Simulation summary

| crystal | symmetry | method | lowest zone-center optical phonon frequency (negative if imaginary) [cm⁻¹] | direction-averaged CLTE at 300 K [ppm/K] | Grüneisen constant γ at 300 K | constant-pressure heat capacity (Cp) at 300 K [J/(mol K)] | absolute entropy at 298.15 K [J/(mol K)] |
|---|---|---|---|---|---|---|---|
| cubic PtSiZr | F-43m | PBEsol | 213.5 | 6.289 | 1.566 | 69.15 | 88.29 |